Crystal & Symmetry & Case & Functional & Remark & Result \\
\hline
CuBeO₂ & P4₂/mmc, tetragonal & - & r²SCANh & - & magnetic moment 0.00 μB per atom \\
CdHgZnS₃ & Imm2, orthorhombic & - & PET-OMAD-S (machine-learned potential) & - & formation energy -0.53 eV per atom \\
Sr2InTaO6 & P21/c & Ta on In's site & r²SCAN with HSE06 band edges & further charges may be stable & zero phonon line (hole capture at charge +1) 4.79 eV; relaxation energy (hole capture at charge +1) 0.82 eV; mean phonon energy (hole capture at charge +1) 84 meV; lower bound on the Huang Rhys factor (hole capture at charge +1) 9.8; classical barrier to nonradiative capture (hole capture at charge +1) 4.80 eV; emission peak if radiative (hole capture at charge +1) 3.97 eV \\
Zn2Sn2As3P & C2 & O on As's site, site 4c at 0.25 0.74 0.78 & r²SCAN+rVV10 with HSE06 band edges & further charges may be stable & zero phonon line (electron capture at charge +1) 0.52 eV; relaxation energy (electron capture at charge +1) 0.24 eV; mean phonon energy (electron capture at charge +1) 17 meV; lower bound on the Huang Rhys factor (electron capture at charge +1) 13.6; classical barrier to nonradiative capture (electron capture at charge +1) 0.08 eV; emission peak if radiative (electron capture at charge +1) 0.28 eV \\
ZrCl₂(0001) [R3m]/GaAs(100) [F4̄3m] & - & - & r²SCAN+rVV10 & - & work of separation 0.25 J/m²; shortest distance across 3.27 Å; interface dipole -0.23 eV \\
Ti₂Co & I4/mcm, tetragonal & - & r²SCAN & - & formation energy -0.20 eV per atom \\
Y₃IrZn₂Al₃ & P6̄2m, hexagonal & - & r²SCAN & - & phonon-limited resistivity at 300 K 56.2 μΩ cm \\
LaYIrZn & F4̄3m, cubic & - & r²SCAN & - & nearest neighbours (La–Ir) 3.09 Å; nearest neighbours (Y–Ir) 3.09 Å; nearest neighbours (Y–Zn) 3.09 Å \\
α-Bi(SeO₃)Cl & - & electron transport & HSE06+SOC & - & Seebeck coefficient at 900 K (doping 1e+18 per cm³) -763 μV/K; Seebeck coefficient at 900 K (doping 1e+19 per cm³) -564 μV/K; Seebeck coefficient at 900 K (doping 1e+20 per cm³) -366 μV/K; Seebeck coefficient at 900 K (doping 1e+21 per cm³) -172 μV/K \\
Nd2Zr3N3 & P4/n & - & r²SCAN & - & density 6.85 g/cm³; energy above competing phases 90 meV/atom; states at Fermi level 0.61 per eV per atom \\
CsSbO₃ & R3̄, rhombohedral & - & r²SCAN+rVV10 & - & volume 18.5 Å³ per atom \\
SmRh2Ge2 & I4/mmm & - & r²SCAN & - & colour CIELAB (L*) 74; colour CIELAB (a*) 3; colour CIELAB (b*) 5; colour CIELAB (C*) 6 \\
Mg₆TiO₈ & Fm3̄m, cubic & - & r²SCAN shifted to the HSE06 gap & - & refractive index at long wavelengths 1.79; electronic permittivity 3.22; refractive index at 589 nm 1.82; Abbe number 42; onset of direct absorption at 1 per μm 5.51 eV; theoretical onset above band gap 0.04 eV \\
Pd₃Cu₂ & P4/mmm, tetragonal & - & r²SCAN & - & formation energy -0.09 eV per atom \\
Ge₂Bi₂Te₅ & Cm, monoclinic & - & r²SCAN & - & volume 33.4 Å³ per atom \\
Zr₄CoRu₃ & P4/mmm, tetragonal & - & r²SCAN & - & volume 17.1 Å³ per atom \\